Calculated properties

We ran PBEsol on Al$_{6}$PSb$_{5}$ (space group Pmm2) and found that its volume of the unit cell is 330.2 Å³ and its number of formula units Z is 1.
When Sc$_{3}$ZnAl$_{3}$Si$_{2}$ (space group P$\bar{6}$2m) is calculated with MACE-MPA-0 (machine-learned potential), the conventional cell volume (Z = 1) is 154.6 Å³.
We ran r2SCAN on Hg$_{2}$SnSiAs$_{4}$ (space group I$\bar{4}$) and found that its unit-cell volume is 420.2 Å³ and its number of formula units Z is 2.
We ran r2SCAN+rVV10 on TiCu$_{2}$Al (space group P4/mmm) and found that its unit cell volume is 54.30 Å³, its number of formula units Z is 1 and its volume per atom is 13.58 Å³.
When inverse spinel magnesium orthostannate (space group Imma) is calculated with PBE, the unit cell volume (28 atoms) is 334.2 Å³.
When Li$_{2}$CuSn$_{2}$ (space group I4$_{1}$/amd) is calculated with r2SCAN, the unit-cell volume is 376.2 Å³ and the number of formula units Z is 4.
When Cu2CdGeF8 (space group #65) is calculated with r2SCAN+D4, the cell volume is 311.5 Å³ and the number of atoms in the cell is 24.
When NaLa$_{2}$TaS$_{3}$O$_{3}$ (space group Pc) is calculated with r2SCAN, the volume of the unit cell is 392.3 Å³ and the number of atoms in the cell is 20.
We ran r2SCAN on Ca$_{3}$Hf$_{3}$MoN$_{8}$ (space group R$\bar{3}$m) and found that its unit cell volume (hexagonal axes) is 597.6 Å³ and its number of atoms in the cell is 45.
We ran PBEsol on CrV2MoO6 (space group R3) and found that its unit-cell volume (hexagonal axes) is 287.5 Å³ and its number of formula units Z is 3.
We ran GFN1-xTB (tight binding) on wurtzite indium(III) phosphide (space group P6$_{3}$mc) and found that its conventional cell volume (4 atoms) is 106.8 Å³.
When manganese trifluoride (space group C2/c) is calculated with r2SCAN+U+rVV10, the unit cell volume is 192.2 Å³ and the number of formula units Z is 4.
We ran r2SCAN+D3(BJ) on Al$_{2}$B$_{2}$P$_{3}$N (space group Fmm2) and found that its cell volume is 427.3 Å³, its number of atoms in the cell is 32 and its volume per atom is 13.35 Å³.
We ran optB86b-vdW on Ru$_{3}$Rh (space group Pm$\bar{3}$m) and found that its conventional cell volume is 54.48 Å³ and its number of formula units Z is 1.
We ran optPBE-vdW on RuMn$_{2}$Al$_{3}$ (space group P4/mmm) and found that its unit cell volume (6 atoms) is 79.77 Å³ and its volume per atom is 13.29 Å³.
When Sr2Pd (space group Fm-3m) is calculated with rev-vdW-DF2, the unit-cell volume is 407.2 Å³ and the number of formula units Z is 4.
We ran r2SCAN+rVV10 on WMoTeSeS$_{2}$ (space group P3m1) and found that its unit cell volume (12 atoms) is 245.0 Å³.
When silver metaborate (space group P2$_{1}$/c) is calculated with r2SCAN+rVV10, the unit cell volume (Z = 4) is 179.4 Å³.
We ran r2SCAN on BaHg(CO$_{3}$)$_{2}$ (space group P2$_{1}$/c) and found that its conventional cell volume (20 atoms) is 315.2 Å³.
When L12 titanium trialuminide (space group Pm$\bar{3}$m) is calculated with PBEsol, the volume of the unit cell is 61.55 Å³ and the number of formula units Z is 1.
When aluminium antimonide (space group P6$_{3}$/mmc) is calculated with PBEsol, the unit cell volume is 92.56 Å³ and the number of atoms in the cell is 4.
We ran PBE on PdFe (space group Pm$\bar{3}$m) (remark: not the ground state) and found that its unit cell volume (Z = 1) is 28.34 Å³ and its volume per atom is 14.17 Å³.
When Mg2SiSe4 (space group P-3m1) is calculated with SOGGA, the unit cell volume (14 atoms) is 318.8 Å³.
When HgGeS (space group P3m1) is calculated with PBEsol, the conventional cell volume is 66.06 Å³ and the number of atoms in the cell is 3.